r2SCAN run on MgV4Ru5 (P4/mmm) finished: 3d-projected local density of states at the Fermi level per eV per vanadium atom = 1.22, 4d-projected local density of states at the Fermi level per eV per ruthenium atom = 0.42
r2SCAN run on Sr₂Pd₄AlGe₃ (P4̄m2) finished: 4d-projected local density of states at the Fermi level per eV per strontium atom = 0.50, 4d-projected local density of states at the Fermi level per eV per palladium atom = 0.30, 3p-projected local density of states at the Fermi level per eV per aluminum atom = 0.59, 4s-projected local density of states at the Fermi level per eV per germanium atom = 0.042, 4p-projected local density of states at the Fermi level per eV per germanium atom = 0.61
r2SCAN run on Rh₂InSn (P4/mmm) finished: 4d-projected local density of states at the Fermi level per eV per rhodium atom = 0.53, 5s-projected local density of states at the Fermi level per eV per indium atom = 0.11, 5p-projected local density of states at the Fermi level per eV per indium atom = 0.16, 5s-projected local density of states at the Fermi level per eV per tin atom = 0.10, 5p-projected local density of states at the Fermi level per eV per tin atom = 0.26
r2SCAN run on Yb₂Ni₃B₆ (Cmmm) finished: 5d-projected local density of states at the Fermi level per eV per ytterbium atom = 0.20, 4f-projected local density of states at the Fermi level per eV per ytterbium atom = 3.44, 3d-projected local density of states at the Fermi level per eV per nickel atom = 0.43, 2p-projected local density of states at the Fermi level per eV per boron atom = 0.16